Simulation summary

Calculations on Heusler Pd2TiSn in Fm-3m with DFT-r2SCAN yield a cell volume of 264.3 Å³, a number of formula units Z of 4 and a volume per atom of 16.52 Å³. Calculations on C₃₂H₃₄N₂O₂S₂ in P-1 with HSE06+D3(BJ) (remark: doubtful: the cell isn't fully relaxed) yield a unit-cell volume of 657.7 Å³, a number of atoms in the cell of 72 and a volume per atom of 9.135 Å³.